1. PtZr3P (Cmcm, No. 63): DFT-r2SCAN elastic tensor component C11 217 GPa, elastic tensor component C12 113 GPa, elastic tensor component C13 91.9 GPa, elastic tensor component C22 166 GPa, elastic tensor component C23 108 GPa, elastic tensor component C33 234 GPa
2. SnPtTb (Pnma, No. 62): DFT-r2SCAN elastic tensor component C11 174 GPa, elastic tensor component C12 68.5 GPa, elastic tensor component C13 71.3 GPa, elastic tensor component C22 189 GPa, elastic tensor component C23 128 GPa, elastic tensor component C33 190 GPa